compound  symmetry  case  theory  remark  surface energy [J/m2]
monoclinic ZnIn5Ga4(100)  No. 12  d_slab = 8.4 Å  r2SCAN+D3(BJ)-ATM  doubtful  0.52